At the Stillinger-Weber (force field) level, CdZnSeTe (space group R3m, no. 160) shows a volume of the conventional unit cell (hexagonal axes) of 336.8 Å³ and a number of formula units Z of 3.
According to rev-vdW-DF2, CaZr(BO₃)₂ (space group R3̄, no. 148) has a unit-cell volume (hexagonal axes) of 341.1 Å³ and a number of formula units Z of 3.